Q: What does HSE give for NpZn3As3 [R-3, No. 148]?
A: The calculated least direct gap is 1.21 eV.

Task: estimate the r2SCAN+rVV10 result for C12H14Cl2N2Sn [P2_1/c, No. 14].
Answer: energy above hull 188 meV/atom, cohesive energy 4.69 eV/atom, density 1.87 g/cm³ and formation energy with spin-orbit coupling -0.147 eV/atom